Calculated properties

## InCuLa2S5 [Cmc21, no. 36]
r2SCAN results
rms displacement along one axis at 298 K (La): 0.086 Å
rms displacement along one axis at 298 K (Cu): 0.116 Å
rms displacement along one axis at 298 K (In): 0.094 Å
rms displacement along one axis at 298 K (S): 0.090 Å

## double perovskite IrLa2NaO6
r2SCAN results
rms displacement along one axis at 298 K (Na): 0.088 Å
rms displacement along one axis at 298 K (La): 0.081 Å
rms displacement along one axis at 298 K (Ir): 0.061 Å
rms displacement along one axis at 298 K (O): 0.092 Å

## Mn2ZnF6 [P42/mnm, no. 136]
r2SCAN+U results
rms displacement along one axis at 298 K (Zn): 0.089 Å
rms displacement along one axis at 298 K (Mn): 0.093 Å
rms displacement along one axis at 298 K (F): 0.118 Å

## RbKN2O6 [C2/c, no. 15]
r2SCAN results
rms displacement along one axis at 298 K (Rb): 0.182 Å
rms displacement along one axis at 298 K (K): 0.173 Å
rms displacement along one axis at 298 K (N): 0.177 Å
rms displacement along one axis at 298 K (O): 0.216 Å

## epsilon-Cu15Si4
r2SCAN results
rms displacement along one axis at 298 K (Cu): 0.094 Å
rms displacement along one axis at 298 K (Si): 0.076 Å

## CuCaF4 [I4/mcm, no. 140]
r2SCAN results
rms displacement along one axis at 298 K (Ca): 0.083 Å
rms displacement along one axis at 298 K (Cu): 0.088 Å
rms displacement along one axis at 298 K (F): 0.108 Å

## Al2Ca3O6 [I4/mmm, no. 139]
r2SCAN results
rms displacement along one axis at 298 K (Ca): 0.076 Å
rms displacement along one axis at 298 K (Al): 0.060 Å
rms displacement along one axis at 298 K (O): 0.085 Å

## ErO3H3 [P63/m, no. 176]
r2SCAN results
rms displacement along one axis at 298 K (Er): 0.075 Å
rms displacement along one axis at 298 K (O): 0.093 Å
rms displacement along one axis at 298 K (H): 0.183 Å

## BeZn3O4 [I-42m, no. 121]
r2SCAN results
rms displacement along one axis at 298 K (Zn): 0.081 Å
rms displacement along one axis at 298 K (Be): 0.077 Å
rms displacement along one axis at 298 K (O): 0.076 Å

## Ga12CrDy4 [Im-3m, no. 229]
r2SCAN results
rms displacement along one axis at 298 K (Dy): 0.081 Å
rms displacement along one axis at 298 K (Cr): 0.091 Å
rms displacement along one axis at 298 K (Ga): 0.094 Å

## Al3Co3Si4 [Im-3m, no. 229]
r2SCAN results
rms displacement along one axis at 298 K (Co): 0.060 Å
rms displacement along one axis at 298 K (Al): 0.089 Å
rms displacement along one axis at 298 K (Si): 0.073 Å

## ZrHf2S6 [C2/m, no. 12]
r2SCAN+rVV10 results
rms displacement along one axis at 298 K (Hf): 0.101 Å
rms displacement along one axis at 298 K (Zr): 0.109 Å
rms displacement along one axis at 298 K (S): 0.097 Å